r2SCAN+rVV10 gives the In-Al compound In$_{4}$Al (I4/m, tetragonal) a spin polarization of the current (negative for minority spin) of 0.00 %, a root-mean-square Fermi speed ⟨v_F²⟩^(1/2) of 14.91 10⁵ m/s, a smallest principal plasma frequency of 9.88 eV, a ρ$_{0λ}$ of 7.7 10⁻¹⁶ Ω m², a resistivity × electron MFP, best axis of 7.5 10⁻¹⁶ Ω m² and a ρ$_{0λ}$ along the worst transport axis of 7.8 10⁻¹⁶ Ω m².